[PBEsol] Cd4HgS2TeSe2 (space group Cm): unit cell volume = 560.1 Å³, number of formula units Z = 2
[LDA] orthorhombic magnesium germanium nitride (space group Pna2₁, #33): unit cell volume (Z = 4) = 184.0 Å³
[LDA] SbTeY₂ (space group P4/mmm, #123): unit cell volume = 110.2 Å³, number of formula units Z = 1
[r2SCAN+rVV10] zinc telluride (Zn₃Te) (space group Pm3̄m, #221): unit-cell volume = 76.04 Å³, number of formula units Z = 1